Computed values

monoclinic zirconium(IV) oxide (P2_1/c, monoclinic), F-F pair (F_{O}–F_{i})
functional: PBE0
remark: F_O–F_i(+2) can rearrange into a lower defect; F_O–F_i can rearrange into a lower defect
(+2/+1) level relative to the valence band maximum: 0.80 eV

orthorhombic perovskite calcium zirconium sulfide, Zr-on-Ca antisite (ZrCa)
functional: HSE06
remark: further charges may be stable
(+2/+1) level relative to the valence band maximum: 1.97 eV
(+2/+1) level's depth below the conduction band minimum: 0.06 eV

Ag2BiO3 (Pnn2), N on O's site, site 4c at 0.2 0.82 0.82
functional: r2SCAN with HSE06 band edges
(+3/+2) level relative to the valence band maximum: 0.17 eV
(+3/+2) level's depth below the conduction band minimum: 1.41 eV
(+2/-1) level relative to the valence band maximum: 0.50 eV
(+2/-1) level's depth below the conduction band minimum: 1.08 eV

strontium molybdate(VI) (SrMoO4) (P2_1/c, monoclinic), F atom occupying an O lattice site (FO), site 4e at 0.34 0.6 0.01
functional: r2SCAN with HSE06 band edges
remark: further charges may be stable
(+1/0) level relative to the valence band maximum: 4.17 eV
(+1/0) level's depth below the conduction band minimum: 1.58 eV